Computed values

| compound | symmetry | method | g(E_F) [per eV per atom] |
|---|---|---|---|
| Ti₂CrCu | P4/mmm | r²SCAN | 0.90 |
| Nb₆Mo₅Cu | Immm | r²SCAN | 0.68 |
| Y2TiMnSi2 | P-4m2 | r²SCAN | 0.44 |
| Ca2LaSi4 | Immm | r²SCAN | 0.41 |
| ZrCoGe | P6̄2m | r²SCAN | 0.37 |
| SrZnSi | P6₃/mmc | r²SCAN | 0.26 |
| TiNb₂Zn | P4mm | r²SCAN | 0.83 |
| LuCo₃P₂ | Pmmn | r²SCAN | 0.44 |